CuGaPt4 (C2/m) | r²SCAN | average net Bader charge per Pt atom: -0.34 e | average net Bader charge per Cu atom: 0.40 e | average net Bader charge per Ga atom: 0.95 e
Mg2Pt2ZnSi (Ibam) | r²SCAN | average net Bader charge per Mg atom: 1.58 e | average net Bader charge per Pt atom: -2.47 e | average net Bader charge per Zn atom: 0.40 e | average net Bader charge per Si atom: 1.39 e
Sr4AlIrO8 (P21/c) | r²SCAN | average net Bader charge per Sr atom: 1.61 e | average net Bader charge per Al atom: 2.54 e | average net Bader charge per Ir atom: 2.00 e | average net Bader charge per O atom: -1.37 e
AuGa (I4/mcm) | r²SCAN | average net Bader charge per Au atom: -0.64 e | average net Bader charge per Ga atom: 0.64 e